Calculated properties

We ran HSE06 on a (1 0 0) slab of W5Nb4 (I4/mmm) (14.4 Å film) and found that its workfunction is 3.9 eV.

When a (0 1 5) slab of Pt2Mo-type Ni2Mo (Immm) (no spin) is calculated with r²SCAN+rVV10, the workfunction is 5.0 eV.

We ran r2SCAN on the (100) surface of YRhGe (Pnma) (ending in Rh over Ge) and found that its workfunction is 4.9 eV.

When a (1 0 -1) slab of ordered Mg1.5Cd0.5Au3 (P2_1/m) is calculated with r2SCAN, the workfunction is 4.5 eV.

We ran r2SCAN on the (001) surface of YPdGa2 (Cmcm) (ending in Ga over YPd) and found that its workfunction is 4.0 eV.

We ran r2SCAN on the (103) surface of ScZr2N3 (Immm) and found that its workfunction is 2.0 eV.

We ran HSE06 on a (0 1 0) slab of In2ZnPdPt2Hf3 (Amm2) (19.3 Å film) and found that its workfunction is 4.3 eV.

We ran r2SCAN on a (0 1 0) slab of Al5Cu4Co (C2/m) (6.0 Å film) and found that its workfunction is 4.7 eV.

We ran r2SCAN on a (2 1 1) slab of Ni6La6P17 (I-43m) (outermost layer 2 P, subsurface P) and found that its workfunction is 4.4 eV.

When a (1 0 0) slab of ZnRh2LaSi (P4/nmm) (outermost layer ZnRh2LaSi, subsurface ZnRh2LaSi) is calculated with r2SCAN, the workfunction is 3.7 eV.

We ran r2SCAN on a (1 0 3) slab of Pt2LaSi2 (I4/mmm) and found that its workfunction is 3.8 eV.

When a (2 1 1) slab of Al3TaZr4 (I4/mcm) is calculated with PBEsol, the workfunction is 3.5 eV.

We ran PBEsol on the (110) surface of RuCo4Al5 (P4/mmm) (8.1 Å film) and found that its workfunction is 4.9 eV.

When the (111) surface of NpH2 (Fm-3m) (11.8 Å film) is calculated with PBEsol (remark: not the ground state), the workfunction is 3.3 eV.

When the (107) surface of LiMg2Ga4 (I4/mmm) is calculated with r2SCAN, the workfunction is 3.8 eV.

We ran r2SCAN on a (1 0 0) slab of Ir5Sc2SiB2 (P4/mbm) (outermost layer Sc, subsurface Ir) and found that its workfunction is 4.5 eV.

We ran r2SCAN on a (0 1 1) slab of IrNiMg (Imma) (outermost layer Mg, subsurface Ir) and found that its workfunction is 4.2 eV.

When a (11-20) slab of Sn5Al3Be3Ir5Os3Ta8 (R3m) is calculated with r2SCAN, the workfunction is 4.5 eV.

We ran r2SCAN on a (11-23) slab of Sc2B2S (P-6m2) and found that its workfunction is 3.3 eV.

When a (1 1 0) slab of AlWNbTi (P4mm) (4.6 Å film) is calculated with HSE06, the workfunction is 4.7 eV.

When a (10-10) slab of Cu2Ti (P6/mmm) (10.9 Å film) is calculated with PBEsol, the workfunction is 4.8 eV.

We ran r2SCAN on a (2 1 1) slab of β-Mg24Y5 (outermost layer Y, subsurface 2 Mg) and found that its workfunction is 3.2 eV.

When a (1 0 1) slab of Ni2La3P2N3 (I4/mmm) (outermost layer a half layer of La, subsurface N and La) is calculated with r2SCAN, the workfunction is 2.0 eV.

We ran r2SCAN on the (011) surface of Hf3TiSb2 (Immm) (ending in half a plane of Sb over Hf) and found that its workfunction is 4.1 eV.

We ran r2SCAN on a (1 1 2) slab of Al4Ca (I4/mmm) and found that its workfunction is 4.0 eV.

When a (3 1 1) slab of Rb2FrAs (Fm-3m) is calculated with r2SCAN, the workfunction is 1.7 eV.

When a (0 0 1) slab of IrTiGe (Pnma) (14.7 Å film) is calculated with HSE06, the workfunction is 4.4 eV.

We ran PBEsol on the (013) surface of NbPt2 (Immm) and found that its workfunction is 4.9 eV.

We ran r2SCAN on a (0 1 0) slab of Sr13Si14O (C2/m) (outermost layer Sr13Si14O, subsurface Sr13Si14O) and found that its workfunction is 3.3 eV.

We ran r2SCAN on a (1 0 0) slab of ordered Sn0.125Ge0.875 (P-43m) (outermost layer 2 Ge, subsurface 2 Ge and 2 Ge) and found that its workfunction is 4.6 eV.

We ran PBEsol on a film, in (10-10) orientation, of AgHf6Sb2 (about 13 Å thick (on the ordered crystal's own axes), with Sc for the outermost Hf) and found that its workfunction is 3.6 eV.

When a (1 0 0) slab of Ag4Cu2Ba3 (C2/m) (outermost layer a half layer of Ba, subsurface Ag) is calculated with r2SCAN, the workfunction is 2.7 eV.